First-principles data

* Bi3GeNi6S4 [Cm]: r2SCAN+rVV10 conventional cell volume 485.5 Å³, number of atoms in the cell 28
* As2In3LiSe2 [P-4m2]: r2SCAN cell volume 218.5 Å³, number of formula units Z 1
* AsIn4NP2 [Pmm2]: LDA conventional cell volume (8 atoms) 181.4 Å³, volume per atom 22.67 Å³
* CuNiO2 [I4122]: MACE-MPA-0 (machine-learned potential) unit-cell volume (Z = 4) 176.0 Å³, volume per atom 11.00 Å³
* F6MoV [C2/m]: r2SCAN unit-cell volume (16 atoms) 225.3 Å³
* Sr4Zn [I4/mmm]: WC volume of the conventional unit cell 383.2 Å³, number of formula units Z 2
* Al3Ga2Ge4 [P-3m1]: r2SCAN cell volume V 162.1 Å³, number of atoms in the cell 9
* Si3Zr [Cmcm]: r2SCAN cell volume V 542.1 Å³, number of atoms in the cell 32
* AuF6Ni [R-3]: PBEsol conventional cell volume (hexagonal axes, Z = 3) 307.4 Å³
* B2Ca3Pt7 [R-3m]: r2SCAN volume of the unit cell (hexagonal axes, 36 atoms) 593.6 Å³, volume per atom 16.49 Å³
* zinc-blende CdSe: PBE+D4 cell volume V 231.1 Å³, number of atoms in the cell 8
* HgK2SnTe4 [I-42m]: r2SCAN cell volume V (16 atoms) 562.6 Å³
* Mg2Si [Fm-3m]: WC unit cell volume 253.6 Å³, number of formula units Z 4
* Ir3Zn [P4/mmm]: r2SCAN volume of the conventional unit cell (Z = 1) 56.15 Å³
* GaRhSr2 [R3m]: r2SCAN+D3(BJ) unit cell volume (hexagonal axes, Z = 3) 386.3 Å³
* AlAuGaMg4Pt3 [P1]: HSE06 volume of the unit cell 177.9 Å³, number of atoms in the cell 10